Computed values

When orthorhombic Cs2P3(100) covered by cubic BaTe(100) is calculated with r²SCAN+rVV10, the work of separation is 0.25 J/m², the shortest interfacial contact distance is 3.25 Å and the interface dipole is 0.87 eV. When the InP0.125As0.875/Ga0.75In0.25As heterojunction on InP(001) is calculated with HSE06 + SOC, the CBM of Ga0.75In0.25As relative to InP0.125As0.875 is 0.170 eV, the VBM of InP0.125As0.875 relative to Ga0.75In0.25As is -0.009 eV, the calculated Eg(InAs0.875P0.125) is 0.447 eV and the calculated Eg(In0.25Ga0.75As) is 0.609 eV. When TiGa2CoO6 (space group R3) is calculated with r²SCAN+U shifted to the HSE06 gap, the zero-frequency electronic refractive index is 2.13, the ε∞ is 4.53, the index of refraction at 589 nm is 2.19, the birefringence in the long-wavelength limit is 0.061, the Δn at 589 nm is 0.067 and the Abbe number Vd is 23. When La3Sr3Ge4 (space group Amm2) is calculated with r2SCAN meta-GGA, the nearest-neighbour Ge–Ge distance is 2.55 Å, the distance between the nearest strontium and germanium atoms is 3.22 Å and the distance between the nearest lanthanum and germanium atoms is 3.26 Å.